DFT results

When tetragonal V-Cu-Ga compound VCuGa in I4mm is calculated with DFT (r2SCAN), the electrons per atom (filled shells, V 3d) is 4.0, the band centre from the Fermi level (filled shells, V 3d) is -1.63 eV, the electrons per atom (filled shells, Cu 3d) is 9.7, the band centre from the Fermi level (filled shells, Cu 3d) is -3.42 eV, the electrons per atom (filled shells, Ga 4s) is 1.1 and the band centre from the Fermi level (filled shells, Ga 4s) is -7.31 eV.
When hexagonal Li3Sr2C6O6N6F in P63/m is calculated with DFT (r2SCAN), the electrons per atom (filled shells, F 2p) is 5.8 and the band centre from the valence band top (filled shells, F 2p) is -3.30 eV.
We ran DFT (r2SCAN) on orthorhombic Co-Ni compound Co5Ni7 in Cmmm and found that its electrons per atom (filled shells, Co 3d) is 7.7, its band centre from the Fermi level (filled shells, Co 3d) is -2.97 eV, its electrons per atom (filled shells, Ni 3d) is 8.8 and its band centre from the Fermi level (filled shells, Ni 3d) is -2.36 eV.
We ran r2SCAN+rVV10 on SrUHfS6 in P-31c and found that its electrons per atom (filled shells, U 6d) is 2.9, its electrons per atom (filled shells, U 5f) is 2.8, its band centre from the valence band top (filled shells, U 5f) is -1.00 eV, its electrons per atom (filled shells, Hf 5d) is 2.6, its electrons per atom (filled shells, S 3p) is 4.6 and its band centre from the valence band top (filled shells, S 3p) is -1.70 eV.
We ran DFT (r2SCAN) on tetragonal Eu2H2BrCl in P4mm and found that its electrons per atom (filled shells, Eu 5d) is 1.1, its band centre from the valence band top (filled shells, Eu 5d) is -4.73 eV, its electrons per atom (filled shells, Eu 4f) is 7.0, its band centre from the valence band top (filled shells, Eu 4f) is -0.11 eV, its electrons per atom (filled shells, H 1s) is 1.2 and its band centre from the valence band top (filled shells, H 1s) is -4.04 eV.
We ran DFT (r2SCAN) on monoclinic barium indium americium oxide (BaInAmO4) in P21/c and found that its electrons per atom (filled shells, Ba 5p) is 5.8, its band centre from the valence band top (filled shells, Ba 5p) is -12.70 eV, its electrons per atom (filled shells, In 5s) is 0.5, its band centre from the valence band top (filled shells, In 5s) is -6.80 eV, its electrons per atom (filled shells, In 5p) is 0.7 and its band centre from the valence band top (filled shells, In 5p) is -4.71 eV.
We ran DFT (r2SCAN) on orthorhombic hafnium titanium nitride (HfTiN) in Pmn21 and found that its electrons per atom (filled shells, Hf 5d) is 2.8, its band centre from the Fermi level (filled shells, Hf 5d) is -2.37 eV, its electrons per atom (filled shells, Ti 3d) is 2.7, its band centre from the Fermi level (filled shells, Ti 3d) is -1.99 eV, its electrons per atom (filled shells, N 2p) is 4.1 and its band centre from the Fermi level (filled shells, N 2p) is -5.27 eV.
We ran DFT (r2SCAN) on trigonal Cs2Pb2Si2O7 in P-3m1 and found that its electrons per atom (filled shells, Cs 5p) is 5.9, its band centre from the valence band top (filled shells, Cs 5p) is -6.32 eV, its electrons per atom (filled shells, Pb 6s) is 1.6, its band centre from the valence band top (filled shells, Pb 6s) is -5.24 eV, its electrons per atom (filled shells, Pb 6p) is 1.2 and its band centre from the valence band top (filled shells, Pb 6p) is -2.36 eV.